Tm$_2$S$_3$ (thulium sesquisulfide) (space group P$\bar{6}$2m, no. 189) / r2SCAN meta-GGA (remark: 4f moments left out) / total spin moment 0.00 μB/formula unit
NiMgGe$_2$ (space group Pbam, no. 55) / r2SCAN meta-GGA / magnetic moment per formula unit 0.00 μB
Ag$_2$AuNi (space group R3m, no. 160) / OFR2 (remark: doubtful) / magnetic moment 0.35 μB per formula unit
Lu$_4$CO$_2$Se$_2$ (space group R$\bar{3}$m, no. 166) / rev-vdW-DF2 / magnetic moment 0.00 μB/formula unit
ZrRb$_2$OCl$_4$ (space group P4/mmm, no. 123) / r2SCAN+rVV10 / total spin moment 0.00 μB/formula unit
CaNiTeO6 (space group P312) / r2SCAN+U / net magnetic moment 0.00 μB/formula unit
TaCr$_3$Cu$_2$S$_8$ (space group R$\bar{3}$m, no. 166) / PBEsol+SOC (remark: not the ground state) / total magnetic moment 8.86 μB per formula unit
ZnIr$_4$Co (space group P4/mmm, no. 123) / vdW-DF2 (remark: another spin order may be lower) / net moment 1.31 μB/formula unit
Cu$_2$V$_3$ (space group I4/mmm, no. 139) / r2SCAN meta-GGA / total spin moment 0.00 μB per formula unit
Bi$_2$GeS$_4$ (space group R$\bar{3}$m, no. 166) / r2SCAN+D4 / total magnetic moment 0.00 μB per formula unit
SnHfSrS$_5$ (space group P2$_1$2$_1$2$_1$, no. 19) / r2SCAN meta-GGA / magnetic moment per formula unit 0.00 μB
Fe$_2$TbB$_2$ (space group I4/mmm, no. 139) / DFT (PBEsol) (remark: 4f moments left out) / total magnetic moment 0.00 μB per formula unit
Tl2Cu2TiS4 (space group P42/mcm) / r2SCAN meta-GGA / net moment 0.00 μB/formula unit
AgMg3Al4(HPO4)4(PO4)4·8H2O (space group P1) / r2SCAN meta-GGA (remark: the magnetic order is undecided) / net magnetic moment 1.00 μB per formula unit
Mo$_3$Na$_5$S$_8$ (space group R3m, no. 160) / r2SCAN meta-GGA / magnetic moment per formula unit 0.00 μB
TaTl$_3$S$_4$ (space group I$\bar{4}$3m, no. 217) / r2SCAN+rVV10 / magnetic moment 0.00 μB/formula unit
BiMn7O12 (space group C2/m) / HSE06 hybrid DFT (remark: the magnetic order is undecided) / total moment μ$_{tot}$ 28.0 μB per formula unit
rock-salt CrN (space group Fm-3m) / MS2 (remark: in its own antiferromagnetic order) / magnetic moment per formula unit 0.00 μB
Y4Ge2N (space group I4/mmm) / r2SCAN meta-GGA / total spin moment per formula unit 0.00 μB
Ga$_3$Ag$_3$Mg$_2$ (space group Pmmm, no. 47) / r2SCAN meta-GGA / net magnetic moment 0.00 μB/formula unit
V5Si3 (space group I4/mcm) / OFR2 / magnetic moment per formula unit 0.00 μB
Nb$_3$Ba$_2$O$_7$ (space group P4/mmm, no. 123) / r2SCAN meta-GGA / net moment 0.00 μB/formula unit
InCoY$_6$Si (space group Immm, no. 71) / r2SCAN meta-GGA / magnetic moment 0.00 μB/formula unit
W$_4$Bi$_{11}$LuTe$_4$O$_{42}$ (space group P1, no. 1) / r2SCAN+U / total magnetic moment 0.00 μB/formula unit